Crystal	Symmetry	System	Functional	Remark	Result	experimental value
Li (110)/FePt (100), fit 4	-	-	r2SCAN+rVV10	-	work of separation (WoS) 3.22 J m-2; minimum distance across the interface d_min 2.49 Å; ΔΦ (Li relative to FePt) -1.55 eV	-
chalcopyrite AuInTe₂(110)	-	-	r²SCAN	-	surface formation energy 0.2 J m-2	-
monoclinic Na₂Ca₂NpO₆	C2/m, No. 12	-	r²SCAN	-	spontaneous magnetization 0.071 T	-
CaCrTeO6	P-31c	-	r2SCAN+rVV10	-	shear modulus 57 GPa; E 147 GPa	-
orthorhombic platinum digermanide	Pnnm, No. 58	-1% biaxial strain in the (001) plane	HISS	-	average DOS within approximately ±0.2 eV of the Fermi level 0.252 states/eV per atom; strain energy Es 4.015 meV per atom; average in-plane stress (σxx + σyy)/2 (tensile > 0) -3.508 GPa	-
trigonal K₂BaMnV₂O₈	P-3m1, No. 164	-	N12	doubtful: it includes the strain energy of another functional's geometry	ΔHf -2.3 eV per atom	-
monoclinic RhPt₄B₃	Cc, No. 9	-	r²SCAN	-	mean net atomic charge of Rh from Bader analysis -0.07 e; mean net atomic charge of Pt from Bader analysis -0.27 e; mean net atomic charge of B from Bader analysis 0.38 e	-
orthorhombic BaSrGeO₄	P2₁2₁2₁, No. 19	at 300 K	r²SCAN	-	a-axis lattice thermal conductivity 1.2 W/m-K; κL,b 1.2 W/m-K; lattice thermal conductivity along the c axis 1.2 W/m-K	-
tetragonal xenon(II) chloride	I4/mmm, No. 139	-	LDA	doubtful	electron band mass 0.52 m₀	-
rhombohedral rubidium iodide	R3m, No. 160	-	HSE	-	density ρ 3.410 g/cc; average distance from each atom to its closest neighbor 3.715 Å; unit-cell parameter a 5.139 Å; cell parameter along the c axis 27.12 Å; mean bond length between the I site and its 6 nearest neighbours 3.730 Å	RbI (cubic, Fm-3m): density 3.55 g/cm³ (298 K)
monoclinic Zn₂Sn₂As₃N	C2, No. 5	N vacancy	r2SCAN with HSE06 band edges	further charges may be stable	(+1/0) level relative to the valence band maximum 0.28 eV; (+1/0) level's depth below the conduction band minimum 0.00 eV	-
monoclinic Fe₂Ni₅(110)	C2/c, No. 15	8.0 Å film	HSE	doubtful: it includes the strain energy of another functional's geometry	surface formation energy 2.0 J m-2	-